NbI2Br2 (Immm), temperature: 900, carriers: holes, doping: 19 by r²SCAN => AMSET peak σS² along the most favorable axis divided by σS² along the least favorable axis at equal p-type doping and 900 K 1.5, dimensionless figure of merit at 900 K, optimized over hole concentration, for an assumed phonon thermal conductivity 0.34, hole deformation potential 1.0 eV, optical dielectric constant (AMSET input) 6.3